Compound, Symmetry, Case, Method, Remark, Result
C6H3F3, C2/c, at 3 GPa, r²SCAN+D4, -, electron band mass 2.65 m₀
monoclinic Th2OsSi2, C2/m, -, r²SCAN+rVV10, -, E_surf for the lowest-energy termination of the most easily formed face 1.26 J m⁻²; work function of the most stable termination of the lowest-energy surface 2.62 eV
hexagonal BaMgOS, P6_3mc, -, r²SCAN, -, density 3.853 g cm⁻³; average nearest-neighbour interatomic distance 2.218 Å; cell parameter a 4.121 Å; unit-cell parameter c 12.29 Å; mean radius of the first coordination shell around the magnesium site 1.898 Å
Be4Te3Se, P-4m2, "Se on Te's site, site 2f at 0.5 0.5 0.26, in the growth that favours it most", r²SCAN with HSE06 band edges, -, formation energy with the Fermi level at midgap 0.11 eV
tetragonal Mg2Pt2ZnIn, P-4m2, -, HSE, -, formation energy -0.61 eV/atom
beta-NaFeO2-type lithium selenoindate, -, "F on the Se site, site 4a at 0.08 0.12 0.37", HSE, -, (+1/-1) CTL above the VBM 1.73 eV; (+1/-1) CTL below the CBM 0.93 eV
tetragonal Sc4Ru3Au, P4/mmm, -, r²SCAN, -, electric field gradient Vzz at Sc 0.76 ×10²¹ V/m²; ηQ(Sc) 0.86; magnitude of CQ(Sc) 4.04 MHz; Sc NQR frequency ν_NQR (highest line) 0.797 MHz
rhombohedral Hf6InN, R-3, -, r²SCAN, -, free-carrier plasma frequency 2.63 eV; square root of the mean-square Fermi velocity 2.63 ×10⁵ m/s; λ × ρ0 19.6 ×10⁻¹⁶ Ω m²; minimum plasma frequency 2.51 eV; max. plasma freq. 2.85 eV; resistivity scaling figure of merit ρλ for the best axis 16.0 ×10⁻¹⁶ Ω m²
tetragonal Cu2CdSnS4(001)/cubic PbTiO3(100) heterostructure, -, -, r²SCAN+rVV10 with HSE06 band edges, -, VBM of the film relative to the substrate 0.664 eV; CBM of the film relative to the substrate -0.973 eV
tetragonal Mg5RhCu4, P4/mmm, -, r²SCAN, -, energy width ΔE of the hyperbolic window 0.00 eV; interband ε2 averaged over 800–2500 nm 43
Pd2Zn, I4/mmm, -, r²SCAN, -, real part of the dielectric function at 633 nm -8.3; imaginary dielectric function ε2(633 nm) 16
SnTe2Se6, C2/m, at 300 K, r²SCAN+rVV10, -, third-order anharmonic force in classically sampled thermal configurations as a percent of the harmonic force 17; percent 4-phonon contribution to τ⁻¹ of heat-carrying phonons 8; percentage of κ_lat carried by phonon coherences 8
orthorhombic YAl2N3, Cmc2_1, -, r²SCAN, -, "band center of the strongest IR absorption 701 cm⁻¹; IIR of the strongest band 1114 km/mol; infrared intensity sum 6943 km/mol; ωLO,max 843 cm⁻¹"
hexagonal YbCuSb, P6_3/mmc, -, r²SCAN, -, interband contribution to ε2 at 0.5 eV 19; interband contribution to ε2 at 0.75 eV 18; interband contribution to ε2 at 1 eV 13; interband contribution to ε2 at 1.25 eV 5.2; interband contribution to ε2 at 1.5 eV 4.0; interband contribution to ε2 at 2 eV 21
tetragonal MgAg2Sn, P4/mmm, -, r²SCAN, -, density of states N(E) averaged over approximately EF ± 0.4 eV 0.279 states/eV per atom
MgVN2, P2/c, "(111) surface, ending in MgVN2 over MgVN2, from the bulk band edges", r²SCAN, -, surface ionization potential 3.25 eV
hexagonal TlBi2, P6/mmm, -, r²SCAN+rVV10, -, free-carrier plasma energy without interband screening 7.84 eV; smallest principal Drude plasma energy ħω_p 7.26 eV; first (lowest) plasmon energy 11.66 eV; localized surface plasmon resonance quality factor −ε1/ε2 at 633 nm 1.2; solar absorptance αs (opaque) 25 %; visible light transmission (VLT) through a 10 nm film 27 %
MgCuP metallic glass (atomic ratio Mg:Cu:P = 56:23:21), -, -, r²SCAN, a learned potential made the glass; the alloy has partly unmixed; this method failed its lab check, κ_tot(300 K) 2.47 W m-1 K-1; κe at 300 K 1.90 W m-1 K-1; lattice component of the thermal conductivity at 300 K 0.57 W m-1 K-1
rhombohedral Sr2CuO2Br, R-3m, -, r²SCAN, -, F_vib including zero-point energy at 50 K 40 meV atom⁻¹; F_vib including zero-point energy at 100 K 36 meV atom⁻¹; F_vib including zero-point energy at 200 K 17 meV atom⁻¹; F_vib including zero-point energy at 298 K -12 meV atom⁻¹; F_vib including zero-point energy at 600 K -141 meV atom⁻¹; F_vib including zero-point energy at 1000 K -371 meV atom⁻¹
tetragonal Ta8Si3C, P422, -, r²SCAN, -, formation energy -0.43 eV/atom
monoclinic RhAuGa3, C2/m, -, r²SCAN, -, cell parameter a 8.407 Å; b lattice parameter 5.447 Å; unit-cell parameter c 8.377 Å; density 10.06 g cm⁻³; average nearest-neighbour interatomic distance 2.544 Å; angle β between the conventional lattice vectors a and c 118.9 degrees
cubic HfTaCr4, F-43m, "(110) surface, terminated by HfTaCr2 over 2 Cr and, on the other side, terminated by 2 Cr over HfTaCr2", r²SCAN, -, averaged surface energy E_surf 3.35 J m⁻²; mean surface stress (fxx + fyy)/2 (tension positive) 2.4 N/m
cubic MgCd3Te4, P-43m, "antisite Cd on the Te sublattice, in the growth that favours it most", r²SCAN+rVV10 with HSE06 band edges, further charges may be stable, formation energy in the +2 charge state with the Fermi level at the valence band maximum 0.39 eV; formation energy in the +1 charge state with the Fermi level at the valence band maximum 1.40 eV; formation energy in the 0 charge state with the Fermi level at the valence band maximum 2.33 eV; formation energy in the -1 charge state with the Fermi level at the valence band maximum 4.26 eV; formation energy in the -2 charge state with the Fermi level at the valence band maximum 6.42 eV
Ni5GaAs, P4/mmm, -, AM05, doubtful: it includes the strain energy of another functional's geometry, formation energy -0.26 eV/atom
hexagonal Ba2Sr3GaAl5, P-6m2, -, r²SCAN, -, DOS at the Fermi level 0.63 per eV per atom
NaSrAuSe2, P2/c, -, r²SCAN+rVV10, -, energy above the hull (EAH) 30 meV atom⁻¹; cohesive energy 3.80 eV/atom; density 5.74 g cm⁻³; ΔEf with SOC -1.332 eV/atom
tetragonal BaRhAuP, P4/nmm, -, r²SCAN, -, DOS at the Fermi level 0.49 per eV per atom
monoclinic Ca2Ir2GaSn3, Cm, -, r²SCAN, -, elastic stiffness C11 109 GPa; elastic stiffness C12 50.6 GPa; elastic stiffness C13 45.9 GPa; elastic stiffness C22 159 GPa; elastic stiffness C23 88.6 GPa; elastic stiffness C33 119 GPa
orthorhombic SrMgSi, Pnma, -, r²SCAN, -, m*_DOS (electrons) 0.61 m₀; effective density of states for electrons at T = 300 K 1.2e+19 per cm³; energy separation between the two lowest conduction bands 0.29 eV; mh* 0.43 m₀; mh* (DOS) 0.64 m₀; effective density of states in the valence band at 300 K 1.3e+19 per cm³
trigonal BiInSnBr6, P-31c, -, r²SCAN+rVV10 shifted to the HSE06 gap, -, calculated absorption onset energy minus bandgap 0.14 eV; energy at which direct absorption first reaches 10 per micrometre 3.04 eV; α at 589 nm (direct transitions only) 0.65 per μm; ideal PCE at 0.5 μm absorber thickness (direct transitions only) 17.1 %
trigonal Sc6PtBi2, P31m, "neutral antisite Pt on the Bi sublattice, 27-atom cell", MS-PBEl, -, density of states N(E) averaged over approximately EF ± 0.4 eV 1.073 states/eV per atom
3R-silver chromium dioxide, -, at 600 K, r²SCAN+U, -, cutoff frequency for 50% of the phonon heat transport in 100 nm grains 176 cm⁻¹; cutoff frequency for 90% of the phonon heat transport in 100 nm grains 339 cm⁻¹